Simulation summary

Task: estimate the r2SCAN result for Nb6 Ru1 Ti2 (C2/m).
Answer: mean Bader atomic volume of titanium 11.6 Å3, mean Bader atomic volume of niobium 18.2 Å3 and mean Bader atomic volume of ruthenium 22.2 Å3

Task: estimate the r2SCAN result for Mg3HfCo8 (R3m).
Answer: mean Bader atomic volume of magnesium 5.5 Å3, mean Bader atomic volume of hafnium 14.5 Å3 and mean Bader atomic volume of cobalt 16.1 Å3

Task: estimate the r2SCAN+rVV10 result for Ni1 Se1 Te1 (P3m1).
Answer: mean Bader atomic volume of nickel 11.6 Å3, mean Bader atomic volume of tellurium 25.9 Å3 and mean Bader atomic volume of selenium 23.0 Å3

Q: What does r2SCAN+rVV10 give for Br1 I1 K2 (R$\bar{3}$m)?
A: The mean Bader atomic volume of potassium is 22.5 Å3, the mean Bader atomic volume of iodine is 60.5 Å3 and the mean Bader atomic volume of bromine is 49.6 Å3.

Q: What does r2SCAN+rVV10 give for Rb2CrTiS4 (Fddd)?
A: The mean Bader atomic volume of rubidium is 29.2 Å3, the mean Bader atomic volume of chromium is 13.2 Å3, the mean Bader atomic volume of titanium is 10.4 Å3 and the mean Bader atomic volume of sulfur is 35.6 Å3.

Task: estimate the r2SCAN result for Mg3Ni2PtIn3 (P-62m).
Answer: mean Bader atomic volume of magnesium 5.8 Å3, mean Bader atomic volume of nickel 19.2 Å3, mean Bader atomic volume of platinum 30.1 Å3 and mean Bader atomic volume of indium 23.1 Å3

Q: What does r2SCAN+U give for MgMnTi(PO4)3 (Cc)?
A: The mean Bader atomic volume of magnesium is 5.2 Å3, the mean Bader atomic volume of manganese is 7.6 Å3, the mean Bader atomic volume of titanium is 6.9 Å3, the mean Bader atomic volume of phosphorus is 2.8 Å3 and the mean Bader atomic volume of oxygen is 15.5 Å3.

Q: What does r2SCAN give for Ca1 Cu2 La2 O6 (I4/mmm)?
A: The mean Bader atomic volume of calcium is 11.0 Å3, the mean Bader atomic volume of lanthanum is 18.0 Å3, the mean Bader atomic volume of copper is 9.6 Å3 and the mean Bader atomic volume of oxygen is 12.4 Å3.

Q: What does r2SCAN+rVV10 give for Ba1 Ca1 Cd1 P2 (Cmc2$_1$)?
A: The mean Bader atomic volume of barium is 28.4 Å3, the mean Bader atomic volume of calcium is 13.9 Å3, the mean Bader atomic volume of cadmium is 21.5 Å3 and the mean Bader atomic volume of phosphorus is 33.7 Å3.

Q: What does r2SCAN+U give for KNiFe(PO4)2 (P21/c)?
A: The mean Bader atomic volume of potassium is 20.2 Å3, the mean Bader atomic volume of nickel is 8.9 Å3, the mean Bader atomic volume of iron is 8.6 Å3, the mean Bader atomic volume of phosphorus is 2.8 Å3 and the mean Bader atomic volume of oxygen is 15.2 Å3.

Q: What does r2SCAN+U give for NiAl2O4 (Cm)?
A: The mean Bader atomic volume of nickel is 8.3 Å3, the mean Bader atomic volume of aluminum is 3.4 Å3 and the mean Bader atomic volume of oxygen is 12.5 Å3.

Task: estimate the r2SCAN result for Cu1 Rh1 S4 V1 (Imma).
Answer: mean Bader atomic volume of copper 13.3 Å3, mean Bader atomic volume of rhodium 13.9 Å3, mean Bader atomic volume of vanadium 9.2 Å3 and mean Bader atomic volume of sulfur 20.4 Å3

Task: estimate the r2SCAN result for Cr1 Fe1 Hf1 (Imma).
Answer: mean Bader atomic volume of hafnium 14.8 Å3, mean Bader atomic volume of chromium 14.4 Å3 and mean Bader atomic volume of iron 15.8 Å3

Q: What does r2SCAN+U give for Co1 O4 P1 (P2$_1$/c)?
A: The mean Bader atomic volume of cobalt is 9.6 Å3, the mean Bader atomic volume of phosphorus is 2.8 Å3 and the mean Bader atomic volume of oxygen is 16.5 Å3.

Task: estimate the r2SCAN result for Sr3LaPd8 (R3m).
Answer: mean Bader atomic volume of strontium 17.6 Å3, mean Bader atomic volume of lanthanum 21.6 Å3 and mean Bader atomic volume of palladium 20.9 Å3

Task: estimate the r2SCAN+U result for LaZnFeTiO6 (Pc).
Answer: mean Bader atomic volume of lanthanum 17.0 Å3, mean Bader atomic volume of zinc 10.8 Å3, mean Bader atomic volume of iron 8.3 Å3, mean Bader atomic volume of titanium 7.3 Å3 and mean Bader atomic volume of oxygen 12.9 Å3